{"compound": "delafossite silver indium oxide", "system": "Sn substitutional on In (Sn_{In})", "method": "r2SCAN with HSE06 band edges", "remark": "further charges may be stable", "(+/0) defect level above the top of the valence band [eV]": 1.56, "(+/0) defect level below the bottom of the conduction band [eV]": 0.06}
{"compound": "HfTaV2C4 (hafnium tantalum vanadium carbide)", "space_group": "C2/m", "method": "OFR2", "remark": "doubtful: it includes the strain energy of another functional's geometry", "formation energy [eV per atom]": -0.72}
{"compound": "Ni4Rh4Cu intermetallic", "space_group": "I4/mmm", "method": "r2SCAN meta-GGA", "modulus of rigidity [GPa]": 97.1, "Young's modulus of elasticity [GPa]": 253, "negative ratio of transverse to axial strain": 0.31, "calculated density [g cm⁻³]": 10.6, "K [GPa]": 216, "universal anisotropic index": 0.89}
{"compound": "InAs0.1875P0.4375Sb0.375/AlAs0.1875P0.0625Sb0.75 interface, coherently strained to (001)-oriented GaSb", "method": "HSE06 + SOC", "conduction band offset ΔE_c (positive if lower in InAs0.1875P0.4375Sb0.375) [eV]": 0.818, "valence band offset ΔE_v (positive if lower in AlAs0.1875P0.0625Sb0.75) [eV]": 0.139, "computed band gap of InAs0.1875P0.4375Sb0.375 [eV]": 0.389, "computed band gap of AlAs0.1875P0.0625Sb0.75 [eV]": 1.345}
{"compound": "SrCr2As2 (strontium chromium arsenide)", "space_group": "I4/mmm", "method": "r2SCAN meta-GGA", "mean atoms-in-molecules (AIM) basin volume for Sr [Å3]": 19.4, "mean atoms-in-molecules (AIM) basin volume for Cr [Å3]": 13.8, "mean atoms-in-molecules (AIM) basin volume for As [Å3]": 28.7}
{"compound": "PtAu2F6 (platinum gold fluoride)", "space_group": "P21/c", "method": "HSE06 + SOC", "intrinsic thermopower at 900 K with a scattering rate proportional to the density of states [μV K⁻¹]": 125}
{"compound": "Ca2Pd5SnGe2 (calcium palladium tin germanide)", "space_group": "P4/mbm", "method": "r2SCAN meta-GGA", "ε_2 at 0.5 eV excluding the intraband (Drude) term": 81, "ε_2 at 0.75 eV excluding the intraband (Drude) term": 61, "ε_2 at 1 eV excluding the intraband (Drude) term": 34, "ε_2 at 1.25 eV excluding the intraband (Drude) term": 25, "ε_2 at 1.5 eV excluding the intraband (Drude) term": 16, "ε_2 at 2 eV excluding the intraband (Drude) term": 12}
{"compound": "Sc5Si3 (scandium silicide)", "space_group": "P63/mcm", "system": "Sn substitutional on Sc (Sn_{Sc}) (15-fold site), 1 in 20", "method": "r2SCAN meta-GGA", "energy of substitution [eV]": 1.54}